Simulation summary

| formula | space group | theory | remark | result |
|---|---|---|---|---|
| sphalerite (zinc monosulfide) | - | DFT-r2SCAN | - | total spin moment 0.00 μB/formula unit |
| Sr6La2Bi3Sb3 | C2 | DFT-r2SCAN | - | total spin moment 0.00 μB per formula unit |
| Mn3Mg2O8 | R-3m | DFT-HSE06 | the magnetic order is undecided | total spin moment per formula unit 0.00 μB |
| MnPt7 | I4/mmm | DFT-r2SCAN | another spin order may be lower | net magnetic moment 5.33 μB per formula unit |
| chalcopyrite silver thioaluminate | - | r²SCAN+rVV10 | - | total magnetic moment 0.00 μB per formula unit |
| Cr2TaNbO8 | Imm2 | DFT-PBE | other calculations of this phase find no net moment | magnetic moment 6.0 μB/formula unit |
| Cs2Te (dicesium telluride) | Pnma | HSEsol | - | total spin moment per formula unit 0.00 μB |
| TcCrLiO4 | Cmc2_1 | r²SCAN+U | - | total magnetic moment 0.00 μB per formula unit |
| 1T-lithium titanium disulfide | - | DFT-r2SCAN | - | magnetic moment 0.89 μB/formula unit |
| LuSI | Pmmn | DFT-HSE06 | - | magnetic moment 0.00 μB per formula unit |
| SrAg2GeSe4 | I222 | DFT-PBE | - | magnetic moment 0.00 μB/formula unit |
| Bi6Po2Te4Se3 | C2/m | rev-vdW-DF2 | - | total magnetic moment 0.00 μB per formula unit |
| Zn4NiPt5 | P4/mmm | AM05 | another spin order may be lower | net moment 0.82 μB/formula unit |
| GaAlNp | P6/mmm | DFT-PBEsol | another spin order may be lower | magnetic moment per formula unit 3.50 μB |
| CrHgRbF6 | Imma | DFT-r2SCAN | - | total spin moment 0.00 μB per formula unit |
| Ba2MnTeSe2 | Pnma | r²SCAN+rVV10 | - | net moment 0.00 μB per formula unit |
| Ni2CoO6 | Pnnm | DFT-r2SCAN | - | net magnetic moment 1.01 μB/formula unit |
| HfScCsO4 | P-1 | DFT-r2SCAN | - | net magnetic moment 0.00 μB/formula unit |
| NaVS2 | C2/m | DFT-PBE | - | total spin moment 0.00 μB per formula unit |
| CrMnMg6O8 | P4/mmm | r²SCAN+U | - | net magnetic moment per formula unit 9.00 μB |
| IrCoSi | P4/nmm | DFT-r2SCAN | - | net moment 1.70 μB per formula unit |
| In2K2Sb3 | P2_1/c | r²SCAN+rVV10 | - | total magnetic moment 0.00 μB per formula unit |
| ErPt3 | Pm-3m | DFT-PBE | 4f moments left out | magnetic moment per formula unit 0.00 μB |
| CuGeO3 (copper metagermanate) | Pnma | r²SCAN+U+rVV10 | - | net moment 0.00 μB/formula unit |
| AuCdRbSe2 | Cmme | r²SCAN+rVV10 | - | magnetic moment per formula unit 0.00 μB |
| Ga2Mg2La | I4/mmm | DFT-r2SCAN | - | total magnetic moment 0.00 μB/formula unit |
| LiCrB2O6H2 | C2/c | r²SCAN+U | - | net moment per formula unit 0.00 μB |
| PdClF3 | P1 | r²SCAN+rVV10 | - | magnetic moment per formula unit 0.00 μB |
| PtLiK | P4/nmm | DFT-r2SCAN | - | net moment per formula unit 0.00 μB |
| Co7Ag | P-6m2 | DFT-r2SCAN | another spin order may be lower | magnetic moment per formula unit 12.62 μB |
| RhLaSb2 | P4/nmm | r²SCAN+rVV10 | - | magnetic moment 0.35 μB/formula unit |
| FeTi2Si2 | P4/mbm | HISS | other calculations of this phase find no net moment | total spin moment per formula unit 1.94 μB |